Simulation summary

According to PET-MAD-S 1.6 (machine-learned potential), Sc2GaN3 (P63/mmc) has a unit cell volume (12 atoms) of 151.2 Å³.

At the DFT (PBEsol) level, LaMnZn$_2$ (P4/mmm) shows a unit cell volume (Z = 1) of 73.49 Å³.

According to DFT (PBEsol), Rb$_2$MgMnF$_6$ (P4/mmm) (remark: not the ground state) has a unit cell volume of 141.7 Å³, a number of atoms in the cell of 10 and a volume per atom of 14.17 Å³.

At the DFT (r2SCAN) level, AgZn$_2$InS$_4$ (I-42m) shows a unit cell volume of 350.9 Å³ and a number of atoms in the cell of 16.

At the SevenNet-l3i5+D3(BJ) (machine-learned potential) level, C$_{14}$H$_{18}$Au$_2$Cl$_4$N$_2$ (C2/m) shows a unit cell volume (80 atoms) of 865.3 Å³ and a volume per atom of 10.82 Å³.

According to DFT (r2SCAN), MgNiCr$_4$S$_8$ (I-4m2) has a unit cell volume (28 atoms) of 501.5 Å³.

At the DFT (r2SCAN) level, K$_2$Am$_3$O$_6$ (C2/m) shows a unit cell volume (22 atoms) of 410.5 Å³.

According to N12, Ca4Hf3O10 (I4/mmm) has a unit cell volume (Z = 2) of 455.0 Å³ and a volume per atom of 13.38 Å³.